Computed values

Task: estimate the PBE+D3 result for wurtzite GaN in P6_3mc, no. 186.
Answer: cell volume 46.87 Å³ and number of atoms in the cell 4

Task: estimate the PET-MAD-S 1.6 (machine-learned potential) result for CdHgSe2 in Pmn2_1, no. 31.
Answer: cell volume (8 atoms) 234.6 Å³

Task: estimate the r²SCAN result for LaPdGa2Si in Imm2, no. 44.
Answer: cell volume 189.8 Å³ and number of atoms in the cell 10

Task: estimate the r²SCAN result for Ta9Au2 in I4/mmm, no. 139.
Answer: cell volume 392.0 Å³, number of formula units Z 2 and volume per atom 17.82 Å³

Task: estimate the r²SCAN result for Li2GeO3 in C2/m, no. 12.
Answer: cell volume 200.9 Å³ and number of formula units Z 4

Q: What does r²SCAN give for NaBa2Sr2SiS4 in P-4, no. 81?
A: The cell volume is 1174 Å³ and the number of formula units Z is 4.

Task: estimate the r2SCAN+D4 result for AsP in P2_1/m, no. 11.
Answer: cell volume (Z = 2) 94.21 Å³

Q: What does r²SCAN give for Ba2SrCaTe4 in P2/m, no. 10?
A: The cell volume is 315.7 Å³, the number of formula units Z is 1 and the volume per atom is 39.46 Å³.

Q: What does MS-PBEl give for V2NP in P6_3/mmc, no. 194?
A: The cell volume (Z = 2) is 87.75 Å³.

Q: What does MACE-MPA-0 (machine-learned potential) give for cubic perovskite CsPbBr3?
A: The cell volume is 217.4 Å³ and the number of atoms in the cell is 5.

Task: estimate the GGA-PBEsol result for LiHgAs in F-43m.
Answer: cell volume 248.4 Å³ and number of formula units Z 4

Q: What does HSE give for Nb4VMo in P-3m1?
A: The cell volume (6 atoms) is 99.86 Å³.

Task: estimate the GGA-PBEsol result for PdAg3 in P6_3/mmc, no. 194.
Answer: cell volume 128.5 Å³ and number of atoms in the cell 8

Task: estimate the r²SCAN result for Cs6TlGaSb4 in P2_1/m, no. 11.
Answer: cell volume 1219 Å³ and number of atoms in the cell 24

Task: estimate the DFT-LDA result for Ga4NPAs2 in Pmm2, no. 25.
Answer: cell volume (Z = 1) 166.8 Å³ and volume per atom 20.85 Å³

Q: What does r²SCAN give for Rh3Cu in P-6m2?
A: The cell volume is 53.35 Å³, the number of formula units Z is 1 and the volume per atom is 13.34 Å³.

Q: What does r²SCAN give for hexagonal ε-NbN?
A: The cell volume (8 atoms) is 86.61 Å³.

Task: estimate the MACE-MPA-0 (machine-learned potential) result for Li2VF6 in P42/mnm.
Answer: cell volume (18 atoms) 204.2 Å³

Q: What does r²SCAN give for NbIrB3 in Cmcm, no. 63?
A: The cell volume (Z = 4) is 192.2 Å³.

Task: estimate the r²SCAN result for PaOF3 in C2/c.
Answer: cell volume (Z = 4) 298.4 Å³

Q: What does HSE give for RbCrS2 in R3m, no. 160?
A: The cell volume (hexagonal axes, Z = 3) is 259.4 Å³ and the volume per atom is 21.62 Å³.

Q: What does r²SCAN give for BaNiGe in Pnma?
A: The cell volume is 302.5 Å³, the number of atoms in the cell is 12 and the volume per atom is 25.21 Å³.

Q: What does HSE give for Au4In7Sn in P-43m?
A: The cell volume (12 atoms) is 286.3 Å³.

Q: What does GGA-PBEsol give for C4Nb7Mo in P3m1, no. 156?
A: The cell volume is 163.3 Å³ and the number of formula units Z is 1.